Computed values

* WNi₃ intermetallic (Pm-3n): DFT-PBEsol conventional cell volume 93.51 Å³, number of atoms in the cell 8, volume per atom 11.69 Å³
* Zr₄Ni₄AlGaSb₂ (I-4): LDA+U cell volume 406.4 Å³, number of atoms in the cell 24, volume per atom 16.93 Å³
* hafnium tin oxide HfSnO₄ (Pmc2₁): MACE-MPA-0+D3(BJ) (machine-learned potential) unit cell volume 215.3 Å³, number of atoms in the cell 12, volume per atom 17.94 Å³
* fcc iridium (Fm-3m): optB88-vdW cell volume V 58.69 Å³, number of atoms in the cell 4, volume per atom 14.67 Å³
* KCN6O2 (P-1): DFT-HSE06 unit cell volume (Z = 2) 275.7 Å³, volume per atom 13.79 Å³
* Sr2HfTiO6 (Amm2): DFT-r2SCAN cell volume V 262.5 Å³, number of formula units Z 2
* Au2ZnGeTe4 (I-4): DFT-PBEsol cell volume 468.5 Å³, number of formula units Z 2
* Zn₃Bi intermetallic (P-3): r2SCAN+rVV10 conventional cell volume 1574 Å³, number of formula units Z 20
* rutile zinc(II) fluoride (P4₂/mnm): DFT-r2SCAN unit cell volume 69.55 Å³, number of formula units Z 2
* Si₂P₂O (Cmc2₁): MACE-MPA-0 (machine-learned potential) volume of the conventional unit cell 377.7 Å³, number of formula units Z 4
* Zn2SnO4 (Pbam): DFT-PBEsol cell volume (Z = 2) 161.7 Å³, volume per atom 11.55 Å³
* CdGeN2 (I-42d): DFT-PBEsol cell volume (Z = 4) 208.4 Å³